DFT results

| formula | space group | case | functional | remark | formation energy ΔE_f with the Fermi level at the center of the bandgap [eV] |
|---|---|---|---|---|---|
| monoclinic AgIn(SO4)2 | #12 | Ag monovacancy (V_Ag), in the growth limit that most favours this defect | r2SCAN with HSE06 band edges | further charges may be stable | -0.09 |
| wurtzite CdSe | - | Ta replacing Cd (Ta_Cd), in the growth limit that most favours this defect | r2SCAN+rVV10 with HSE06 band edges | further charges may be stable | 1.34 |
| cubic Bi2Pt2O7 | #227 | Cl replacing O (Cl_O), Wyckoff site 48f, x = 0.42, y = 0.12, z = 0.12, chemical potentials fixed by the decomposition phases | r2SCAN with HSE06 band edges | further charges may be stable | 2.96 |
| orthorhombic Cu2CdSiTe2Se2 | #42 | H at an interstitial site (H_i), in the growth limit that most favours this defect | r2SCAN+rVV10 with HSE06 band edges | - | 1.67 |